DFT results

Crystal	Space group	Theory	Result
orthorhombic Cr1 Sn2	Fddd, no. 70	SevenNet-0 (machine-learned potential)	unit-cell volume 956.1 Å³; number of atoms in the cell 48; volume per atom 19.92 Å³
monoclinic F1 H1 O9 Zn9	Pm, no. 6	HSE06+D3	unit cell volume (40 atoms) 447.6 Å³
Y2RhZn	Amm2	r²SCAN	volume of the unit cell 178.1 Å³; number of atoms in the cell 8
monoclinic Al3 As2 Sb1	Cm, no. 8	r²SCAN	volume of the unit cell 599.1 Å³; number of formula units Z 4
ZrCuSiP	P4/nmm	GGA-PBEsol	volume of the conventional unit cell (Z = 2) 118.8 Å³
TaNbVN3	P3m1	DFT-LDA	unit cell volume (Z = 1) 58.76 Å³; volume per atom 9.794 Å³
rock-salt ScN	Fm-3m	GGA-PBE	unit cell volume (Z = 4) 91.80 Å³
LaIrAl	Pnma	GGA-PBEsol	unit cell volume (12 atoms) 244.7 Å³; volume per atom 20.39 Å³
orthorhombic Mn5 Ru3	Cmmm, no. 65	r²SCAN	volume of the conventional unit cell (16 atoms) 216.3 Å³
hexagonal Co6 Ge6 Mg1	P6/mmm, no. 191	PET-OMAD-S (machine-learned potential)	unit cell volume (Z = 1) 164.5 Å³
Sn3S	Pmm2	PBEsol+D3(BJ)	unit cell volume 99.38 Å³; number of atoms in the cell 4
Sc4RhAu2Ag	R-3m	SevenNet-0 (machine-learned potential)	unit cell volume (hexagonal axes) 463.7 Å³; number of atoms in the cell 24
monoclinic H1 O1 Sc1 Se1	P2_1/m, no. 11	mBEEF	cell volume 117.2 Å³; number of formula units Z 2; volume per atom 14.66 Å³
triclinic Ag2 Al2 Mg1	P-1, no. 2	r²SCAN	unit cell volume (5 atoms) 86.88 Å³
triclinic C19H12BrN3O2	P-1, no. 2	r²SCAN+rVV10	unit cell volume 796.2 Å³; number of atoms in the cell 74
Nb3WB4	Cm	r²SCAN	unit cell volume (16 atoms) 177.6 Å³